Calculations on CaIrO3 (space group Cmcm) with r2SCAN+rVV10 (remark: in its own antiferromagnetic order) yield a net magnetic moment of 0.00 μB per formula unit.
Calculations on HfPdSe2 (space group P-3m1) with r2SCAN+rVV10 yield a net magnetic moment of 0.00 μB per formula unit.